DFT results

Formula	Method	Remark	Result
Al0.375Ga0.625P0.6875Sb0.3125/Ge on Ge(110)	HSE06 + SOC	-	valence-band edge of Al$_{0.375}$Ga$_{0.625}$P$_{0.6875}$Sb$_{0.3125}$ above that of Ge -0.600 eV; calculated energy gap of Al$_{0.375}$Ga$_{0.625}$P$_{0.6875}$Sb$_{0.3125}$ 1.518 eV; calculated energy gap of Ge 0.716 eV
β-Ga1.75Al0.25O3/β-Ga1.75In0.25O3 on a (001) β-Ga1.75Al0.25O3 substrate	a dielectric-dependent hybrid + SOC	this method failed a lab check: barrier for holes	valence-band edge of β-Ga1.75Al0.25O3 above that of β-Ga1.75In0.25O3 -0.004 eV
Pb$_{0.5}$Ca$_{0.5}$GeO$_{3}$/CaHfO$_{3}$ on a (001) LaGaO$_{3}$ substrate	a dielectric-dependent hybrid + SOC	-	valence-band edge of Pb0.5Ca0.5GeO3 above that of CaHfO3 1.116 eV; calculated energy gap of Pb0.5Ca0.5GeO3 1.802 eV; calculated energy gap of CaHfO$_{3}$ 6.707 eV
Ga$_{0.8125}$Al$_{0.1875}$N/GaN on a (0001) GaN substrate	HSE06 + SOC	this method failed a lab check: barrier for holes	valence-band edge of Ga0.8125Al0.1875N above that of GaN -0.138 eV